r²SCAN+U gives magnesite (magnesium carbonate) (R3̄c) a cell volume (hexagonal axes, Z = 6) of 278.4 Å³. DFT (PBEsol) gives Cd₂Ag₂ScLaAs₄ (P3m1) a cell volume (Z = 2) of 438.2 Å³. r2SCAN meta-GGA gives Gd2YPt2CuIn3 (Amm2) a cell volume of 388.4 Å³ and a number of formula units Z of 2. r2SCAN meta-GGA predicts that Ta4FeP (P4/mcc) has a cell volume (Z = 2) of 187.3 Å³. HSE06 hybrid DFT predicts that WC-type tantalum carbide has a cell volume of 22.82 Å³, a number of formula units Z of 1 and a volume per atom of 11.41 Å³. HSE06 hybrid DFT predicts that rubidium tellurate (I4/mmm) has a cell volume of 226.8 Å³, a number of atoms in the cell of 14 and a volume per atom of 16.20 Å³. r2SCAN meta-GGA predicts that Ga₄Ru₅Fe (P4/mmm) has a cell volume of 133.7 Å³ and a number of formula units Z of 1. Stillinger-Weber (force field) predicts that Cd₂SeTe (R3m) has a cell volume (hexagonal axes) of 368.7 Å³, a number of atoms in the cell of 12 and a volume per atom of 30.73 Å³. r2SCAN meta-GGA gives GaCuNiSr (R3m) a cell volume (hexagonal axes) of 240.1 Å³, a number of formula units Z of 3 and a volume per atom of 20.01 Å³. r2SCAN meta-GGA predicts that KNaTi2Te4 (P-3m1) has a cell volume of 230.4 Å³ and a number of formula units Z of 1. PBE0 gives AgCsGeF₆ (P312) a cell volume of 184.8 Å³, a number of formula units Z of 1 and a volume per atom of 20.53 Å³. HSE06 hybrid DFT predicts that lithium orthotantalate (I4̄3m) has a cell volume of 594.6 Å³ and a number of atoms in the cell of 64. PET-OMat-S (machine-learned potential) predicts that NiPdFe (I4mm) has a cell volume of 76.40 Å³ and a number of formula units Z of 2. DFT (PBEsol) predicts that AgCs₂F₅ (P4/mmm) (remark: doubtful: it relaxed to a cell whose proportions differ from the given one's by over 8%) has a cell volume (Z = 1) of 176.0 Å³ and a volume per atom of 22.00 Å³. r2SCAN meta-GGA predicts that IrFe₃YAs₁₂ (R3̄) has a cell volume (hexagonal axes, Z = 3) of 868.5 Å³. r2SCAN meta-GGA gives NiCo₃B₄ (Pm) a cell volume (8 atoms) of 61.20 Å³ and a volume per atom of 7.650 Å³. r²SCAN+rVV10 gives Se₂S (C2/m) a cell volume of 143.0 Å³ and a number of formula units Z of 2. PBEsol+D3 gives Si₂GeO₆ (C222) a cell volume of 260.8 Å³ and a number of formula units Z of 2. r2SCAN meta-GGA predicts that W₃Ti₂Si₃ (P6₃/mcm) has a cell volume of 228.3 Å³, a number of formula units Z of 2 and a volume per atom of 14.27 Å³. HSE03 gives ilmenite-type zinc metasilicate a cell volume (hexagonal axes, 30 atoms) of 269.6 Å³. r2SCAN meta-GGA predicts that Zn₂La (Imma) has a cell volume (Z = 4) of 265.4 Å³. DFT (PBEsol) predicts that BiSn₂SbSe₂S₃ (Cm) has a cell volume (18 atoms) of 474.0 Å³ and a volume per atom of 26.33 Å³. r²SCAN+rVV10 predicts that Cd3Te2S (Imm2) has a cell volume of 373.0 Å³ and a number of formula units Z of 2. r2SCAN meta-GGA gives Y8PtSe4S3 (R-3m) a cell volume (hexagonal axes, Z = 3) of 1116 Å³.